Simulation summary

According to r²SCAN, orthorhombic Ta2Co3Ni3 (space group No. 47) has a colour CIELAB (L*) of 84, a colour CIELAB (a*) of 0.00, a colour CIELAB (b*) of 1 and a colour CIELAB (C*) of 1.
According to r²SCAN, monoclinic Hf6As2S (space group No. 12) has a colour CIELAB (L*) of 76, a colour CIELAB (a*) of 0.00, a colour CIELAB (b*) of 2 and a colour CIELAB (C*) of 2.
At the r²SCAN level, MnPd5Sn (space group P4/mmm) shows a colour CIELAB (L*) of 81, a colour CIELAB (a*) of -1, a colour CIELAB (b*) of 0.00 and a colour CIELAB (C*) of 1.
At the r²SCAN level, cubic Ca4Rh7Sb6 (space group No. 229) shows a colour CIELAB (L*) of 79, a colour CIELAB (a*) of -1, a colour CIELAB (b*) of 3 and a colour CIELAB (C*) of 3.